formula, space group, system, theory, remark, result
InGa5PAs5, Pm, "Cd substituting for Ga (site 4 of 5), 1 in 10", optB88-vdW, doubtful: it includes the strain energy of another functional's geometry, substitution energy 1.06 eV
Tl2(HF2)F, Immm, -, HSE06, -, "calculated minimum vertical gap between the valence and conduction bands 4.25 eV; calculated band gap with SOC 3.80 eV; calculated direct gap E_g,dir with spin-orbit coupling included 4.08 eV"
V-Rh compound V7Rh6, "R-3m, no. 166", -, r2SCAN, -, cell volume per atom 14.2 A^3/atom
Pd-Pt-Bi compound Pd2PtBi, "Pmma, no. 51", -, r2SCAN, -, ħω_p 2.82 eV; rms band velocity at the Fermi level 3.70 ×10⁵ m/s; bulk resistivity × electron mean free path 25.2 ×10⁻¹⁶ Ω m²; minimum plasma energy ħω_p 2.53 eV; Drude plasma energy (maximum over directions) 3.09 eV; resistivity–mean free path product along the best axis 22.5 ×10⁻¹⁶ Ω m²
lithium thallium vanadium chloride (LiTl2VCl6), "C2/m, no. 12", -, HSE06, -, calculated energy gap 2.84 eV
Ba2AgP2O8, "C2/m, no. 12", -, r2SCAN, -, net spin moment 0.00 μ_B/atom
SnAg2BaSe2S2, "C2, no. 5", p-type conduction, r²SCAN with spin–orbit coupling, "The undoped crystal's own electrons and holes change the coefficient by 10 μV/K or more up to 10¹⁸ per cm³ at 900 K, and the second set's often at heavier doping and lower temperature too. Those values hang on the gap, and on giving electrons and holes the same relaxation time. r2SCAN usually makes a gap too narrow. HSE06 gives these bands a gap of 1.14 eV", Seebeck coefficient α for a doping density of 1e+18/cm³ at room temperature 392 uV/K; Seebeck coefficient α for a doping density of 1e+19/cm³ at room temperature 203 uV/K; Seebeck coefficient α for a doping density of 1e+20/cm³ at room temperature 65 uV/K
Y-Nb-Mn compound YNb2Mn9, "C2/m, no. 12", -, r2SCAN, -, E_form -0.01 eV per atom
TlAg2CrCl8, P2/m, -, r²SCAN+U+rVV10, -, zz component of the Tl electric-field-gradient tensor in its principal axis system -18.6 ×10²¹ V/m²; asymmetry parameter of the electric field gradient at Tl 0.95; zz component of the Ag electric-field-gradient tensor in its principal axis system 4.42 ×10²¹ V/m²; asymmetry parameter of the electric field gradient at Ag 0.97; zz component of the Cr electric-field-gradient tensor in its principal axis system -2.85 ×10²¹ V/m²; asymmetry parameter of the electric field gradient at Cr 0.11
copper nickel telluride (CuNiTe4), "C2/m, no. 12", -, r2SCAN, -, cell volume per atom 23.7 A^3/atom
strontium cobalt ruthenium germanide (SrCoRuGe2), "I-4m2, no. 119", -, HSE06, -, calculated energy gap 0.00 eV
CBr4N2S3, "Pna21, no. 33", at 2 GPa, HSE06+D3(BJ), -, electron band mass 3.96 m_e
AgBS2, "I-42d, no. 122", -, HSE06, -, calculated minimum vertical gap between the valence and conduction bands 3.14 eV
Co-Ru compound CoRu7, "P-6m2, no. 187", single silicon impurity atom, r2SCAN, it replaces Ru, solution energy at the solubility limit 0.53 eV; change in volume on solute incorporation -1.3 Å³ per solute atom
copper gallium aluminum selenide (Cu2GaAlSe4), "I-4, no. 82", -, r2SCAN, signs depend on the cell's orientation, electronic EO coefficient r41^el 1.62 pm/V; electronic EO coefficient r63^el 1.62 pm/V; electronic EO coefficient r13^el 0.36 pm/V; electronic EO coefficient r51^el 0.36 pm/V
amorphous Mo77Co23, -, -, r2SCAN, a learned potential made the glass, volumetric mass density 9.830 g/cm³; mean number of nearest neighbours 12.78; mean bond length 2.794 Å; energy of formation ΔE_f 0.304 eV per atom
Sr3Ir2O9, R-3c, -, r2SCAN, -, Néel transition temperature 145 K; molecular-field ordering temperature 312 K; asymptotic Curie temperature -334 K; magnon bandwidth W 55 meV; minimum magnon velocity v_min 17 km/s
Ni-Rh-Cu compound Ni7Rh2Cu2, "P-1, no. 2", -, r2SCAN, -, Ni 3d PDOS at E_F (states/eV/Ni atom) 1.03; Rh 4d PDOS at E_F (states/eV/Rh atom) 0.92; Cu 3d PDOS at E_F (states/eV/Cu atom) 0.26
barium ruthenium oxide (Ba2Ru7O18), "P-1, no. 2", -, r2SCAN, -, "B/G 1.89; longitudinal elastic wave velocity (v_l) 5.94 km/s; speed of sound (transverse waves) 3.31 km/s; average speed of sound 3.68 km/s; Θ_D 477 K; κ_L,min 1.3 W m-1 K-1"
Cs2NaCmBr6, Fm-3m, -, HSE06, -, calculated energy gap 5.42 eV
Li2Pb9(P4O13)2(P2O7)2, P-1, -, r²SCAN shifted to the HSE06 gap, -, "principal refractive index at 589 nm (axis inclined 43° to c) 1.84; RI at 589 nm (vibration direction 24° from a) 1.85; n (λ = 589 nm, E at 48° to b) 1.86"
celestine (SrSO4), Pnma, Na on Sr's site, r²SCAN with HSE06 band edges, -, (0/1-) defect level above the top of the valence band 0.14 eV; (0/1-) defect level below the bottom of the conduction band 7.95 eV
BaTlAsS4, "P21/m, no. 11", -, r²SCAN+rVV10, -, frequency of the highest phonon mode 446 cm-1; highest zone-centre LO frequency 445 cm-1; average phonon frequency ⟨ω⟩ 171 cm-1; first-moment Debye temperature 329 K; largest phonon band gap 119 cm-1; vibrational zero-point energy 31.9 meV atom⁻¹
lithium magnesium cobalt oxide (Li4MgCo3O8), "C2/m, no. 12", -, r²SCAN+U, -, cell volume per atom 8.2 A^3/atom